DFT results

Within r²SCAN+rVV10, amorphous Bi58Hf24Ta18 oxide (remark: a learned potential made the glass) is found to have a volumetric mass density of 8.69 g/cm^3. TlFeS2 [C2/m] was studied in r2SCAN, where its crystal density equals 5.49 g/cm^3. Experiment gives TlFeS2 (raguinite) a density of 6.29 g/cm³ (calculated from measured cell). Cu<sub>7</sub>MgIn<sub>8</sub>Te<sub>16</sub> [No. 82] was studied in HSEsol, where its crystal density equals 5.89 g/cm^3 and its energy above the convex hull of competing phases equals 39 meV per atom. Y2ScAu2 [P4/mbm] was studied in r2SCAN, where its crystal density equals 8.49 g/cm^3. amorphous Ta<sub>2</sub>O<sub>5</sub>-SiO<sub>2</sub>-HfO<sub>2</sub>-ZrO<sub>2</sub> (molar ratio 37.9:40:13.8:8.3) was studied in r²SCAN+rVV10 (remark: a learned potential made the glass), where its mass per unit volume equals 5.994 g/cm^3, its Young's modulus (Y) equals 82.8 GPa, its average cation coordination number equals 5.12, its average bond length d<sub>avg</sub> equals 1.893 Å and its formation energy equals -3.08 eV atom⁻¹. Within r²SCAN+rVV10, amorphous SiO<sub>2</sub>-B<sub>2</sub>O<sub>3</sub>-SrO (molar ratio 90.7:3.1:6.2) (remark: a learned potential made the glass) is found to have a mass per unit volume of 2.362 g/cm^3, a Young's modulus (Y) of 64.875 GPa, an average cation coordination number of 4.108, an average bond length d<sub>avg</sub> of 1.711 Å and a formation energy of -2.963 eV atom⁻¹. Pb<sub>2</sub>Mn<sub>2</sub>CrO<sub>9</sub> [No. 2] was studied in r²SCAN+U, where its crystal density equals 6.51 g/cm^3 and its energy above the convex hull of competing phases equals -6 meV per atom. Ba4CuGa3 [Pmm2] was studied in r2SCAN, where its crystal density equals 5.07 g/cm^3. Within r2SCAN, LuCuSe2 [Pnma] is found to have a crystal density of 7.348 g/cm^3, an average distance from each atom to its closest neighbor of 2.499 Å, an a of 13.70 Å, a b of 4.036 Å, a unit cell dimension c of 6.482 Å and a mean bond length between the Lu site and its 9 nearest neighbours of 3.001 Å. In the lab, LuCuSe2 (trigonal, P-3) shows a density of 7.35 g/cm³ (X-ray). HfTa<sub>2</sub>O<sub>7</sub> [No. 46] was studied in r²SCAN+rVV10, where its crystal density equals 8.94 g/cm^3, its energy above the convex hull of competing phases equals 41 meV per atom and its E<sub>coh</sub> per atom equals 7.64 eV atom⁻¹. Within r2SCAN, Sr4RhAu [P4/mmm] (1 + 1 superlattice) is found to have a crystal density of 5.231 g/cm^3, an average distance from each atom to its closest neighbor of 3.190 Å, an a of 5.249 Å, a unit cell dimension c of 7.494 Å, a Rh–neighbour distance averaged over the 8 closest atoms of 3.173 Å and an Au–neighbour distance averaged over the 8 closest atoms of 3.277 Å. amorphous ZrO<sub>2</sub>-La<sub>2</sub>O<sub>3</sub> (molar ratio 73.4:26.6) was studied in r²SCAN+rVV10 (remark: a learned potential made the glass), where its volumetric mass density equals 5.79 g/cm^3. amorphous ZrO<sub>2</sub>/GeO<sub>2</sub>-doped SnO<sub>2</sub> (14 mol% ZrO<sub>2</sub> and 6 mol% GeO<sub>2</sub>) was studied in r²SCAN+rVV10 (remark: a learned potential made the glass), where its volumetric mass density equals 6.32 g/cm^3. Within r2SCAN, PuFeSi2 [P21/m] is found to have a crystal density of 9.08 g/cm^3, an energy above the convex hull of competing phases of -15 meV per atom, an E<sub>coh</sub> per atom of 4.83 eV atom⁻¹ and a N(E<sub>F</sub>) of 0.39 per eV per atom. Within r2SCAN, CuNi<sub>6</sub>O<sub>12</sub> [No. 2] is found to have a crystal density of 5.24 g/cm^3 and an E<sub>coh</sub> per atom of 4.36 eV atom⁻¹. ThNbC<sub>2</sub> [No. 166] was studied in r²SCAN+rVV10, where its crystal density equals 10.00 g/cm^3, its energy above the convex hull of competing phases equals 120 meV per atom, its E<sub>coh</sub> per atom equals 7.55 eV atom⁻¹ and its N(E<sub>F</sub>) equals 0.36 per eV per atom. amorphous HfO<sub>2</sub>-Lu<sub>2</sub>O<sub>3</sub>-ZrO<sub>2</sub> (molar ratio 42.2:20.5:37.3) was studied in r²SCAN+rVV10 (remark: a learned potential made the glass), where its mass per unit volume equals 8.158 g/cm^3, its Young's modulus (Y) equals 149 GPa, its average cation coordination number equals 6.37, its average bond length d<sub>avg</sub> equals 2.163 Å and its formation energy equals -3.73 eV atom⁻¹. Ag<sub>4</sub>Cd<sub>3</sub>Sn<sub>2</sub>Se<sub>9</sub> [No. 1] (spin polarization neglected) was studied in r²SCAN+rVV10, where its crystal density equals 5.72 g/cm^3, its E<sub>coh</sub> per atom equals 3.06 eV atom⁻¹ and its N(E<sub>F</sub>) equals 0.005 per eV per atom. TlGaO<sub>2</sub> [No. 122] was studied in r²SCAN+rVV10, where its crystal density equals 8.06 g/cm^3 and its E<sub>coh</sub> per atom equals 4.31 eV atom⁻¹. amorphous Al62Si38 oxide was studied in r²SCAN+rVV10 (remark: a learned potential made the glass), where its mass per unit volume equals 2.728 g/cm^3, its Young's modulus (Y) equals 106.552 GPa, its average cation coordination number equals 4.266, its average bond length d<sub>avg</sub> equals 1.736 Å and its formation energy equals -3.078 eV atom⁻¹. Hg<sub>3</sub>Bi<sub>2</sub>P<sub>4</sub> [No. 6] was studied in r²SCAN+rVV10, where its crystal density equals 8.53 g/cm^3, its energy above the convex hull of competing phases equals 23 meV per atom, its E<sub>coh</sub> per atom equals 2.37 eV atom⁻¹ and its N(E<sub>F</sub>) equals 0.21 per eV per atom. amorphous Co<sub>66</sub>Si<sub>20</sub>B<sub>14</sub> was studied in r2SCAN (remark: a learned potential made the glass), where its mass per unit volume equals 7.539 g/cm^3, its CN_avg equals 11.895, its average bond length d<sub>avg</sub> equals 2.423 Å and its formation energy equals -0.113 eV atom⁻¹. CrMn [Pm-3m] was studied in r2SCAN, where its crystal density equals 6.30 g/cm^3, its E<sub>coh</sub> per atom equals 3.34 eV atom⁻¹ and its N(E<sub>F</sub>) equals 0.665 per eV per atom. pyrite-type RuSe<sub>2</sub> was studied in r²SCAN+rVV10, where its crystal density equals 8.16 g/cm^3 and its E<sub>coh</sub> per atom equals 4.58 eV atom⁻¹. When RuSe2 (Pa-3) is measured, the density is 8.25 g/cm³ (pyrite) and the cohesive energy is 4.59 eV per atom (heats of formation).